First-principles data

| Compound | Symmetry | Theory | Result |
|---|---|---|---|
| CsRbCr2F6 | P4/m | r2SCAN+U | unit cell volume 160.1 Å³; number of formula units Z 1; volume per atom 16.01 Å³ |
| EuIrGe3 | I4mm | BLYP | cell volume 215.4 Å³; number of atoms in the cell 10 |
| Sr2Cu3O5 | Cmmm | r2SCAN | unit cell volume (20 atoms) 263.2 Å³ |
| 3C-SiC | - | PBEsol+D3 | volume of the unit cell 83.33 Å³; number of atoms in the cell 8 |